Simulation summary

NaReO4 in I4_1/amd by HSE06 -> total magnetic moment per formula unit 0.00 μB
β-TeO3 by r2SCANh -> total magnetic moment per formula unit 0.00 μB